First-principles data

Crystal  Space group  Functional  Remark  Result
LaO8Rh4  R-3m  r2SCAN  -  magnetic moment 1.00 μB per formula unit
AlIrMn2  F-43m  LDA  other calculations of this phase find no net moment  net magnetisation per formula unit 6.35 μ_B
ClSbTe  P3m1  r²SCAN+D4  -  net moment per formula unit 0.00 μB
AlCaO4Y  Cmcm  r2SCAN  -  magnetic moment 0.00 μB/formula unit
Fe2Ni  I4/mmm  PBEsol  -  net magnetisation per formula unit 5.44 μ_B
CoFe3PdNi  Pm  HSE06  another spin order may be lower  total magnetic moment per formula unit 11.98 μB
B2CLaNi2  I4/mmm  r2SCAN  -  magnetic moment per formula unit 0.00 μB
Heusler GeMnPd2  Fm-3m  LDA  -  magnetic moment 4.02 μB/formula unit